Q: What does SevenNet-l3i5 (machine-learned potential) give for cubic Fe₂MnPt in Fm3̄m, #225?
A: The volume of the conventional unit cell is 203.0 Å³ and the number of atoms in the cell is 16.

Q: What does r2SCAN+SOC give for monoclinic Na₂MgTiTe₄ in P2/m, #10?
A: The unit-cell volume (8 atoms) is 222.7 Å³ and the volume per atom is 27.83 Å³.

Task: estimate the DFT (r2SCAN) result for monoclinic Ni₁₀SnSb in C2/m, #12.
Answer: cell volume V (Z = 2) 283.6 Å³

Task: estimate the hybrid DFT (HSE06) result for Pb2SnGeTe4 in R3m.
Answer: volume of the conventional unit cell (hexagonal axes) 777.6 Å³ and number of formula units Z 3

Task: estimate the CHGNet 0.3.0 (machine-learned potential) result for hexagonal GdAuIn in P6̄2m, #189.
Answer: cell volume (9 atoms) 215.3 Å³

Task: estimate the PET-OMat-S (machine-learned potential) result for tetragonal lutetium tantalate in P4̄m2, #115.
Answer: cell volume V (Z = 1) 67.50 Å³ and volume per atom 11.25 Å³

Task: estimate the DFT (r2SCAN) result for tetragonal BaIr₂B₂ in I4/mmm, #139.
Answer: unit cell volume (10 atoms) 178.1 Å³ and volume per atom 17.81 Å³

Task: estimate the DFT (r2SCAN) result for tetragonal Ca₃Ti₂O₇ in I4/mmm, #139.
Answer: conventional cell volume (Z = 2) 287.5 Å³ and volume per atom 11.98 Å³